formula; space group; theory; mean bond length at the Ga site for 4-fold coordination [Å]; mean bond length at the Al site for 4-fold coordination [Å]
monoclinic aluminum gallium titanium oxide Al2Ga2TiO8; C2/m, no. 12; HSE06 hybrid DFT; 1.962; 1.766